DFT results

Zn3SeTe2 in I-4m2 | PET-MAD-S 1.6+D3(BJ) (machine-learned potential) | conventional cell volume (12 atoms): 312.3 Å³
ordered PbTe0.5S0.5 in P4/mmm | PET-OMat-S (machine-learned potential) | conventional cell volume (4 atoms): 126.2 Å³
Mg6Zn2SeS5Te2 in Fmm2 | PBEsol | conventional cell volume: 1559 Å³ | number of formula units Z: 4 | volume per atom: 24.36 Å³
L10 CuNi | LDA | conventional cell volume (Z = 1): 20.79 Å³
GaCuY2Ge2 in Pmm2 | r²SCAN | conventional cell volume: 119.8 Å³ | number of atoms in the cell: 6
B2 GaNi | BLYP | conventional cell volume: 26.36 Å³ | number of formula units Z: 1
CrFeAgS3 in Cm | r2SCAN+rVV10 | conventional cell volume: 437.3 Å³ | number of atoms in the cell: 24
BeBaSiO4 in P31c | r²SCAN | conventional cell volume (14 atoms): 181.7 Å³
Rb2CaH4 in I4/mmm | r²SCAN | conventional cell volume (14 atoms): 298.2 Å³ | volume per atom: 21.30 Å³
GaNi3Nb2 in P6_3/mmc | r²SCAN | conventional cell volume: 160.2 Å³ | number of formula units Z: 2 | volume per atom: 13.35 Å³
ZnCd3Se4 in Pm | CHGNet 0.3.0 (machine-learned potential) | conventional cell volume: 225.7 Å³ | number of formula units Z: 1
B1 CdTe | PBE | conventional cell volume: 228.7 Å³ | number of atoms in the cell: 8
Tl2U3O20I4 in P-1 | r²SCAN | conventional cell volume: 499.1 Å³ | number of formula units Z: 1 | volume per atom: 17.21 Å³
Ba2Cu3CmO6 in P4/mmm | r²SCAN | conventional cell volume (12 atoms): 180.0 Å³ | volume per atom: 15.00 Å³
KNaNb2O6 in R3 | PBE | conventional cell volume (hexagonal axes): 392.6 Å³ | number of atoms in the cell: 30 | volume per atom: 13.09 Å³
PtSnS4 in P2/m | PET-MAD-S 1.6+D3(BJ) (machine-learned potential) | conventional cell volume: 124.3 Å³ | number of atoms in the cell: 6 | volume per atom: 20.71 Å³